Calculated properties

When Fe(SeO<sub>4</sub>)F (C2/c, no. 15) is calculated with r²SCAN, the crystal density is 4.03 g/cc, the ΔE vs. competing phases is -8 meV/atom and the energy of cohesion is 4.04 eV atom⁻¹.